Computed values

TmSb [Fm-3m]; r2SCAN+rVV10; formation energy per atom -1.33 eV per atom